Calculated properties

MnInSr2Ge2 (Pnma) / PBE (remark: another spin order may be lower) / magnetic moment: 3.70 μB/formula unit
RuAc2 (Pnma) / r2SCAN / net magnetic moment: 0.00 μB per formula unit